| crystal | symmetry | method | ΔE$_f$ [eV per atom] |
|---|---|---|---|
| rhombohedral MnHgCl$_6$ | No. 166 | r2SCAN+U+rVV10 | -0.8 |